compound, case, method, Curie temperature by the force theorem [K], expt.
MgCu2-type ScFe2, transition: Curie, "PBE force theorem, Monte Carlo", 830, "ScFe2 (MgZn2 type, P63/mmc): Curie temperature 542 K (homogenised and quenched, 33.3 at.% Sc)"
rhombohedral Y2Co17, transition: Curie, "PBE force theorem, Monte Carlo", 1224, Curie temperature 1167 K (Th2Zn17 type)